First-principles data

Compound & Space group & Method & Result \\
\hline
rhombohedral CoSc$_{2}$SnO$_{6}$ (cobalt scandium tin oxide) & R3 & r²SCAN+U & unit-cell volume (hexagonal axes) 347.4 Å³; number of formula units Z 3 \\
tetragonal CaPt$_{2}$B$_{2}$C & I4/mmm & DFT (r2SCAN) & unit-cell volume 155.2 Å³; number of formula units Z 2; volume per atom 12.93 Å³ \\
tetragonal LuS$_{2}$ (lutetium sulfide) & P4/nmm & PET-OMat-S (machine-learned potential) & unit-cell volume (6 atoms) 112.3 Å³; volume per atom 18.71 Å³ \\
trigonal InAuSb$_{2}$ (indium gold antimonide) & P3m1 & DFT (PBE) & unit-cell volume (Z = 1) 131.2 Å³ \\
trigonal KClO$_{3}$ (potassium chlorate) & P3m1 & DFT (r2SCAN) & unit-cell volume (Z = 3) 251.5 Å³ \\
Ag2ClBr & I-42d & DFT (r2SCAN) & unit-cell volume (16 atoms) 456.1 Å³ \\
hexagonal ScNi$_{2}$Zn$_{2}$Ge (scandium nickel zinc germanide) & P6/mmm & DFT (PBE) & unit-cell volume (18 atoms) 266.4 Å³ \\
rhombohedral Zn$_{2}$FeTaO$_{6}$ (zinc iron tantalum oxide) & R3 & r²SCAN+U & unit-cell volume (hexagonal axes, 30 atoms) 320.1 Å³ \\
Ta7Ni & Im-3m & DFT (r2SCAN) & unit-cell volume 274.9 Å³; number of formula units Z 2; volume per atom 17.18 Å³ \\
Ge2STeSe2 & Cm & rVV10 & unit-cell volume 365.1 Å³; number of formula units Z 2 \\
Sc2Al3Si & Amm2 & DFT (r2SCAN) & unit-cell volume (12 atoms) 218.2 Å³ \\
hexagonal FeNiSi (iron nickel silicide) & P6$_{3}$/mmc & PET-OMat-S (machine-learned potential) & unit-cell volume (6 atoms) 66.52 Å³; volume per atom 11.09 Å³ \\
trigonal Ti$_{7}$Ir$_{2}$C$_{6}$ (titanium iridium carbide) & P$\bar{3}$m1 & DFT (r2SCAN) & unit-cell volume (Z = 1) 167.6 Å³; volume per atom 11.17 Å³ \\
hcp Sc & P63/mmc & r²SCAN+rVV10 & unit-cell volume (2 atoms) 49.46 Å³; volume per atom 24.73 Å³ \\
trigonal Hg$_{3}$SSe$_{2}$ & P3m1 & AM05 & unit-cell volume 168.7 Å³; number of atoms in the cell 6; volume per atom 28.12 Å³ \\
hexagonal Ba-Ag-Bi compound Ba$_{5}$AgBi$_{3}$ & P6$_{3}$/mcm & r²SCAN+rVV10 & unit-cell volume (18 atoms) 723.2 Å³ \\